Computed values

- Sr2CuP2 [C2/m]: r²SCAN mean Bader basin volume (Sr) 19.2 Å³, mean Bader basin volume (Cu) 17.3 Å³, mean Bader basin volume (P) 29.6 Å³
- La2Ir3Al9 [C2/c]: r²SCAN mean Bader basin volume (La) 20.9 Å³, mean Bader basin volume (Ir) 37.5 Å³, mean Bader basin volume (Al) 10.0 Å³